At the PET-OMat-S (machine-learned potential) level, orthorhombic PdSbAs (No. 31) (remark: doubtful: it relaxed to a cell whose proportions differ from the given one's by over 8%; without LO-TO splitting) shows a top zone-centre optical mode of 208 cm⁻¹.
According to DFT-PBEsol, orthorhombic W2Ta (No. 65) (remark: without LO-TO splitting) has a top zone-centre optical mode of 212 cm⁻¹.
At the DFT (r2SCAN) level, trigonal SrAlIO6 (No. 163) (remark: without LO-TO splitting) shows a top zone-centre optical mode of 790 cm⁻¹.
At the hybrid DFT (HSE06) level, L12 Ni3In (remark: without LO-TO splitting) shows a top zone-centre optical mode of 252 cm⁻¹.
At the DFT (r2SCAN) level, tetragonal CeFeGe3 (No. 107) (remark: without LO-TO splitting) shows a top zone-centre optical mode of 306 cm⁻¹.
At the DFT (r2SCAN) level, Pr4O4Se3 (Amm2) (remark: without LO-TO splitting) shows a top zone-centre optical mode of 499 cm⁻¹.
At the DFT-PBEsol level, tetragonal Ba4PbO5 (No. 79) ((001) in-plane biaxial strain of +3%, no out-of-plane cell relaxation) (remark: without LO-TO splitting) shows a top zone-centre optical mode of 372 cm⁻¹.
According to DFT (LDA), orthorhombic AuBi (No. 63) (remark: without LO-TO splitting) has a top zone-centre optical mode of 159 cm⁻¹.
At the r2SCAN+rVV10 level, monoclinic Ba2Se3 (No. 12) (remark: without LO-TO splitting) shows a top zone-centre optical mode of 156 cm⁻¹.
According to PET-OMat-S (machine-learned potential), BaRhIrSn2 (I-4m2) (remark: without LO-TO splitting) has a top zone-centre optical mode of 201 cm⁻¹.
According to DFT (r2SCAN), TaIrGe (F-43m) (remark: without LO-TO splitting) has a top zone-centre optical mode of 208 cm⁻¹.
At the SevenNet-l3i5 (machine-learned potential) level, Au7Co (Fm-3m) (remark: not the ground state; without LO-TO splitting) shows a top zone-centre optical mode of 152 cm⁻¹.
At the MACE-MPA-0 (machine-learned potential) level, tetragonal Ta4TiCrFe2 (No. 123) (remark: without LO-TO splitting) shows a top zone-centre optical mode of 283 cm⁻¹.
At the DFT (r2SCAN) level, Cd(BF4)F (C2/c) (remark: has imaginary modes; without LO-TO splitting) shows a top zone-centre optical mode of 1081 cm⁻¹.
According to PET-OMat-S (machine-learned potential), In4AlPAs4 (Imm2) (remark: without LO-TO splitting) has a top zone-centre optical mode of 358 cm⁻¹.
At the DFT-PBEsol level, Cr3Si-type Mo3Pt (remark: without LO-TO splitting) shows a top zone-centre optical mode of 263 cm⁻¹.
According to PET-OMAD-S+D3(BJ) (machine-learned potential), RbHg2GaTe4 (I222) (remark: doubtful: it relaxed to a cell whose proportions differ from the given one's by over 8%; without LO-TO splitting) has a top zone-centre optical mode of 214 cm⁻¹.
At the r2SCANh level, rhombohedral TlSmTe2 (No. 166) (remark: without LO-TO splitting) shows a top zone-centre optical mode of 141 cm⁻¹.
According to DFT (r2SCAN), cotunnite HfO2 (Pnma) (remark: without LO-TO splitting) has a top zone-centre optical mode of 706 cm⁻¹. When HfO2 (monoclinic, P21/c) is measured, the highest zone-centre phonon is 774 cm⁻¹ (highest Raman-active mode, Raman spectroscopy).
At the DFT-PBEsol level, hexagonal NaCaLuH6 (No. 174) (-1% (0001) biaxial strain) (remark: without LO-TO splitting) shows a top zone-centre optical mode of 1231 cm⁻¹.
At the hybrid DFT (HSE06) level, orthorhombic Ta2NbWCu2 (No. 65) (remark: without LO-TO splitting) shows a top zone-centre optical mode of 241 cm⁻¹.
According to SevenNet-l3i5 (machine-learned potential), cubic KLi2Sb (No. 225) (remark: without LO-TO splitting) has a top zone-centre optical mode of 210 cm⁻¹.
At the PET-OMat-S (machine-learned potential) level, WO3 (P21/c) (+3.6% shear strain between [001] and [010]) (remark: without LO-TO splitting) shows a top zone-centre optical mode of 1006 cm⁻¹.
According to hybrid DFT (HSE06), tetragonal MgSc2CSn (No. 123) (remark: without LO-TO splitting) has a top zone-centre optical mode of 599 cm⁻¹.
According to DFT-PBEsol, rhombohedral GeSi8C (No. 160) (+1.5% (10-10) biaxial strain) (remark: without LO-TO splitting) has a top zone-centre optical mode of 707 cm⁻¹.
At the HSE06+D3(BJ) level, trigonal TiSn2Te6 (No. 162) (remark: without LO-TO splitting) shows a top zone-centre optical mode of 246 cm⁻¹.
According to SevenNet-0 (machine-learned potential), cubic ScAu4Sn (No. 216) (remark: without LO-TO splitting) has a top zone-centre optical mode of 210 cm⁻¹.
According to DFT-PBEsol, Ba5LiZn4 (P4/mmm) (remark: without LO-TO splitting) has a top zone-centre optical mode of 210 cm⁻¹.
According to HISS, tetragonal SrNiZnAl2 (No. 107) (remark: without LO-TO splitting) has a top zone-centre optical mode of 287 cm⁻¹.
At the DFT-PBEsol level, CdSnSSe (R-3m) (on the lattice of PbSnSSe) (remark: without LO-TO splitting) shows a top zone-centre optical mode of 193 cm⁻¹.
According to r2SCAN+rVV10, monoclinic TiGeTe6 (No. 12) (remark: without LO-TO splitting) has a top zone-centre optical mode of 293 cm⁻¹.
At the DFT-PBEsol level, Sr2HfS4 (Pbam) (+0.5% uniaxial strain along [010]) (remark: without LO-TO splitting) shows a top zone-centre optical mode of 330 cm⁻¹.